DFT results

According to MACE-MPA-0 (machine-learned potential), tetragonal LaRu₂P₂ (I4/mmm) has a conventional cell volume (Z = 2) of 175.8 Å³.
At the rev-vdW-DF2 level, La4Po3Te (Pm-3m) shows a volume of the unit cell (8 atoms) of 288.1 Å³.
At the PBEsol level, monoclinic Nb₂TiVO₈ (C2/m) shows a cell volume V (24 atoms) of 261.9 Å³.
According to PBE, trigonal Al₄PAs₂Sb (P3m1) has a unit-cell volume of 195.1 Å³ and a number of formula units Z of 1.
According to SevenNet-0 (machine-learned potential), triclinic ordered Ba₂Zn₀.₂₅Hg₀.₇₅As₀.₅P₁.₅ (P1) (remark: doubtful: it relaxed to a cell whose proportions differ from the given one's by over 8%) has a volume of the conventional unit cell (20 atoms) of 650.0 Å³.
At the LDA level, rhombohedral NaYAsBr (R3m) shows a unit cell volume (hexagonal axes, Z = 3) of 303.5 Å³.
At the r2SCAN level, rhombohedral Pb₄GeSe₃Te₂ (R3m) shows a cell volume (hexagonal axes) of 899.3 Å³ and a number of formula units Z of 3.
According to r2SCAN+rVV10, zinc blende GaP (F4̄3m) has a volume of the conventional unit cell (Z = 4) of 160.7 Å³.
According to r2SCAN, triclinic BaSr₆PbBe₄Ti₇O₂₆ (P1) has a cell volume V (45 atoms) of 522.0 Å³.
At the r2SCAN+rVV10 level, BeGaSiP3 (P31) shows a conventional cell volume (Z = 3) of 319.0 Å³.
According to rev-vdW-DF2, Br (I4/mmm) has a unit cell volume (2 atoms) of 57.56 Å³.
According to r2SCAN, cubic Sc₅AuS₈ (F4̄3m) has a unit-cell volume (Z = 4) of 1226 Å³ and a volume per atom of 21.89 Å³.
According to r2SCAN, rhombohedral YScC (R3m) has a unit-cell volume (hexagonal axes) of 183.2 Å³, a number of atoms in the cell of 9 and a volume per atom of 20.35 Å³.
At the PBEsol level, monoclinic BaN₃Cl (P2₁/m) shows a unit cell volume (10 atoms) of 187.3 Å³.
According to mBEEF, BaScO3 (Pm-3m) has a volume of the conventional unit cell (5 atoms) of 74.57 Å³.
At the HSE06 level, triclinic SiO₂ (P1) shows a conventional cell volume (12 atoms) of 205.6 Å³.